Calculated properties

r²SCAN+rVV10 run on BaSrZn3 (Cmcm, no. 63) finished: intraband plasma frequency = 3.56 eV, v_F,rms = 4.24 ×10⁵ m/s, electrical resistivity times electron MFP = 18.0 ×10⁻¹⁶ Ω m², ħω_p,min = 2.44 eV, maximum plasma energy ħω_p = 4.22 eV, resistivity–mean free path product along the best axis = 13.4 ×10⁻¹⁶ Ω m²
Boltzmann equation in PET-MAD, on a structure that the potential relaxed and DFT didn't run on TiPtSi (F-43m, no. 216), temperature: 100 finished: isotropic average of the lattice thermal conductivity κ_l at 100 K from MLP-based BTE calculations = 215.77 W/mK, largest principal value of the lattice thermal conductivity tensor at 100 K (machine learning interatomic potential, phonon BTE) = 215.77 W/mK, LTC in the most thermally resistive direction at 100 K from the phonon Boltzmann equation with MLIP force constants = 215.77 W/mK, max-to-min anisotropy ratio of the phonon thermal conductivity at 100 K from BTE calculations with a machine-learned force field = 1.00, κ_L,avg (100 K, isotopically pure, BTE, MLIP) = 238.91 W/mK, mean frequency-normalised phonon linewidth at 100 K from MLIP-based Boltzmann transport = 0.09 %
HSE run on a-LaAlO3, aluminum-site vacancy (V_Al), mean across sites (remark: this method failed its lab check; a learned potential made the glass) finished: effective correlation energy U_eff at q = -2 = -0.97 eV
GGA-PBEsol run on Y2ScInN4 (Pmm2, no. 25) finished: polycrystalline transverse sound velocity = 4.144 km s⁻¹, Debye temperature Θ_D from the average sound velocity = 581.2 K
r²SCAN+U run on MnSc2O4 (Fd-3m) finished: quadrupole asymmetry parameter for oxygen = 0.00, O quadrupolar coupling constant C_Q (absolute value) = 1.31 MHz, highest O NQR frequency = 0.394 MHz
r²SCAN run on Pt3Cu2 (P-3m1, no. 164) finished: avg. Im ε_inter for λ from 800 to 2500 nm = 45
r²SCAN+rVV10 run on R-3c Cr2O3 (0001)/R-3c Ga2O3 (0001) interface finished: work of separation W_sep = 3.44 J m⁻², shortest interatomic distance across the interface = 2.03 Å, dipole potential step across the interface = -0.200 eV
r²SCAN + SOC run on Ga2SbP (P-4m2), holes (remark: The undoped crystal's own electrons and holes change the coefficient by 10 μV/K or more up to 10¹⁸ per cm³ at 600 K and up to 10¹⁹ at 900 K, and the second set's often at heavier doping and lower temperature too. Those values, of which some even have their sign reversed, hang on the gap, and on giving electrons and holes the same relaxation time. r2SCAN usually makes a gap too narrow. HSE06 gives these bands a gap of 0.68 eV) finished: peak thermoelectric power factor per relaxation time at 300 K for a thermopower magnitude of 100 μV/K or more = 3.8 ×10¹⁰ W/(m K² s), peak thermoelectric power factor per relaxation time at 600 K for a thermopower magnitude of 100 μV/K or more = 20 ×10¹⁰ W/(m K² s), peak thermoelectric power factor per relaxation time at 900 K for a thermopower magnitude of 100 μV/K or more = 50 ×10¹⁰ W/(m K² s)
HSE run on K(NH3)2NH2(010) surface (C2221, no. 20), outermost layer 2 H, subsurface 2 N, from the bulk band edges finished: E_vac − E_VBM = 4.00 eV
MACE-MPA-0 (machine-learned potential) run on Ba3GeO (Pm-3m, no. 221), in the unit cell of Ba3SnO finished: G_H = 17.96 GPa, Young's modulus (Voigt–Reuss–Hill average) = 44.71 GPa, elastic stiffness coefficient c11 = 56.97 GPa, elastic stiffness coefficient c12 = 15.23 GPa, elastic stiffness coefficient c44 = 16.25 GPa, VRH Poisson's ratio = 0.244
HSE run on Ca2FeN2(001) surface (C2/m, no. 12), outermost layer Ca, subsurface N, from the bulk band edges finished: E_vac − E_VBM = 2.92 eV
PET-MAD-S 1.6 (machine-learned potential) run on HfGa5 (Cmmm, no. 65), in the unit cell of HfAl5 finished: wavenumber of the lowest-lying optical phonon at the Brillouin zone centre (negative if imaginary) = 52.08 1/cm
HSE run on Ba4PtTi2O10(001) surface (Cmce, no. 64), outermost layer a half-occupied layer of O, subsurface TiO2, from the bulk band edges finished: surface electron affinity χ = 2.48 eV
r²SCAN run on Cu2ZnSiTeSe3 (Cm, no. 8) finished: maximum phonon frequency = 401 1/cm, maximum longitudinal phonon frequency at the Gamma point = 401 1/cm, arithmetic mean of the phonon frequencies = 165 1/cm, Debye temp. (from avg. phonon frequency) = 316 K, widest gap in the phonon density of states = 146 1/cm, zero-point vibrational energy (ZPVE) = 30.6 meV per atom
r²SCAN+rVV10 run on Sn6As2TeS3 (C2/m, no. 12) finished: Sn 5s PDOS at E_F (states/eV/Sn atom) = 0.18, Sn 5p PDOS at E_F (states/eV/Sn atom) = 0.18, As 4s PDOS at E_F (states/eV/As atom) = 0.028, As 4p PDOS at E_F (states/eV/As atom) = 0.42, Te 5s PDOS at E_F (states/eV/Te atom) = 0.020, Te 5p PDOS at E_F (states/eV/Te atom) = 0.27
r²SCAN+U+rVV10 run on CaMn3Br8 (R-3m, no. 166) finished: electric field gradient V_zz at Ca = 0.61 ×10²¹ V/m², quadrupole asymmetry parameter for calcium = 0.00, Ca quadrupolar coupling constant C_Q (absolute value) = 0.605 MHz, highest Ca NQR frequency = 0.130 MHz, electric field gradient V_zz at Mn = 0.79 ×10²¹ V/m², quadrupole asymmetry parameter for manganese = 0.85
r²SCAN run on Sc4TiO4Se4 (C2/m, no. 12) finished: formation energy = -2.74 eV per atom
r²SCAN run on Y6SnP2S3 (C2/m) finished: density of electronic states at ε_F = 0.29 per eV per atom
rev-vdW-DF2 run on Ge4SnS3Te2 (R3m, no. 160) finished: formation energy = -0.27 eV per atom
r²SCAN shifted to the HSE06 gap run on CeMg4N4 (C2/m, no. 12) finished: refractive index (589 nm, 25° from c) = 2.64, index of refraction at 58° to the a-axis for a wavelength of 589 nm = 2.73, index of refraction for b-polarized light (589 nm) = 2.78
r²SCAN run on TaVMn2 (P4/mmm) finished: C11 = 505 GPa, C12 = 119 GPa, C13 = 130 GPa, C33 = 508 GPa, C44 = 93.4 GPa, C66 = 94.9 GPa
r²SCAN+rVV10 run on FrInBi2 (C2/c, no. 15) finished: total solar absorptance of an opaque surface = 59 %, daylight transmission at 10 nm thickness = 27 %, spectral width of the hyperbolic regime = 0.00 eV, avg. Im ε_inter for λ from 800 to 2500 nm = 7.2
r²SCAN+rVV10 run on LaCuBi2 (P4/nmm, no. 129) finished: density of states at the Fermi level with spin-orbit coupling = 0.33 per eV per atom
r²SCAN run on In2Ga2PSb3 (P3m1, no. 156), -2.4% (0001) biaxial strain finished: lattice constant a = 4.256 Å, c lattice constant = 14.62 Å, mass per unit volume = 5.539 g cm⁻³, average nearest-neighbor distance = 2.624 Å, shortest P–X distance (X in the first shell) = 2.543 Å, longest P–X distance (X = first-shell neighbor) = 2.554 Å